At the PET-MAD-S 1.6 (machine-learned potential) level, normal spinel Mg₂O₄Ti shows a cell volume of 590.1 Å³ and a number of formula units Z of 8. According to CHGNet 0.3.0 (machine-learned potential), B2 AlNi has a cell volume (Z = 1) of 24.05 Å³. At the r2SCAN+rVV10 level, Al₃O₆Sb (space group P2₁/m) shows a cell volume (20 atoms) of 218.4 Å³. At the DFT-PBEsol level, CaO₄Zn₃ (space group P1) shows a cell volume (Z = 1) of 104.4 Å³. At the DFT (LDA) level, CGeSi₆Sn₄ (space group P1) shows a cell volume (12 atoms) of 257.6 Å³ and a volume per atom of 21.47 Å³. According to r2SCAN+U, AlMnO₅Sb (space group Pbam) has a cell volume (32 atoms) of 348.5 Å³ and a volume per atom of 10.89 Å³. According to DFT-PBEsol, Ti₂W (space group I4/mmm) has a cell volume (6 atoms) of 96.16 Å³. At the DFT-r2SCAN level, Cs₂I₄Mg (space group Fd3̄m) shows a cell volume (Z = 8) of 3036 Å³. At the MACE-MPA-0 (machine-learned potential) level, CuAlSnTe4 (space group I-4) shows a cell volume (14 atoms) of 450.9 Å³. At the DFT-PBEsol level, Ge₄MnNi₃Y₂ (space group P4̄m2) shows a cell volume of 157.0 Å³ and a number of formula units Z of 1. At the DFT-PBEsol level, TaNb2W2Ti (space group Cmmm) shows a cell volume of 199.9 Å³ and a number of atoms in the cell of 12. At the DFT-PBEsol level, NbTa₈V₅ (space group Pm) shows a cell volume of 223.9 Å³ and a number of atoms in the cell of 14.